Crystal; Symmetry; Functional; Result
AuPd₅RhNi₂₅Ge₃₀BAs; #6; DFT-r2SCAN; unit-cell volume (64 atoms) 886.4 Å³
PbSn₇Pd₇; #6; DFT-PBEsol; "unit-cell volume 298.3 Å³; number of atoms in the cell 15; volume per atom 19.89 Å³"
NiAs-type TiSb; P63/mmc; DFT-r2SCAN; "unit cell volume 88.08 Å³; number of atoms in the cell 4"
MoHfSi₂C₄; #156; SevenNet-l3i5 (machine-learned potential); volume of the unit cell (8 atoms) 101.9 Å³
Ag₅Ti₂; #139; DFT-r2SCAN; "volume of the unit cell 240.9 Å³; number of atoms in the cell 14"
AuK₂H₃; #15; DFT-r2SCAN; "unit cell volume 477.6 Å³; number of atoms in the cell 24"
HfZnO₃; #148; PET-OMAD-S (machine-learned potential); "conventional cell volume (hexagonal axes) 341.4 Å³; number of atoms in the cell 30; volume per atom 11.38 Å³"
VBaO₂H; #123; DFT-PBEsol; unit cell volume (Z = 1) 60.49 Å³
Ga₄Au₃La; #123; DFT-r2SCAN; cell volume (Z = 1) 161.8 Å³
B₂AlP₂As; #119; DFT-r2SCAN; "cell volume V (12 atoms) 181.2 Å³; volume per atom 15.10 Å³"
tetragonal potassium azide; #140; DFT (LDA); "unit-cell volume 234.5 Å³; number of atoms in the cell 16"
β-molybdenum digermanide; -; DFT-PBEsol; cell volume V (6 atoms) 88.98 Å³
tantala; #55; DFT-PBEsol; "unit cell volume (Z = 2) 243.6 Å³; volume per atom 17.40 Å³"
SnHfSrBaO₆; #131; DFT-PBEsol; "unit-cell volume (20 atoms) 278.1 Å³; volume per atom 13.90 Å³"
HfNa₃F₈; #63; DFT-PBE; "cell volume 771.0 Å³; number of formula units Z 4"
AlBNSb; #160; PBE+D3(BJ); "unit cell volume (hexagonal axes) 173.9 Å³; number of formula units Z 3"
Ga₃Sc₄Ge; #25; DFT-r2SCAN; volume of the unit cell (8 atoms) 157.8 Å³
BaAg2F5; C2/m; r2SCAN+rVV10; unit cell volume (16 atoms) 236.6 Å³
SZO; #63; PET-OMAD-S (machine-learned potential); "volume of the conventional unit cell 547.5 Å³; number of formula units Z 8"
Cd3InGa2Sb3S3; Cm; MACE-MPA-0 (machine-learned potential); cell volume (24 atoms) 698.2 Å³
CaNiC; P42/mmc; SOGGA; volume of the conventional unit cell (6 atoms) 91.96 Å³
ZnCo₂Ba₂; #166; DFT-PBEsol; "volume of the conventional unit cell (hexagonal axes, 15 atoms) 423.7 Å³; volume per atom 28.24 Å³"
AuAg₃Te₂; #2; r2SCAN+rVV10; "conventional cell volume 282.2 Å³; number of formula units Z 2; volume per atom 23.52 Å³"
NaMg2InSe4; Aem2; PET-MAD-S 1.6+D3(BJ) (machine-learned potential); cell volume (32 atoms) 887.4 Å³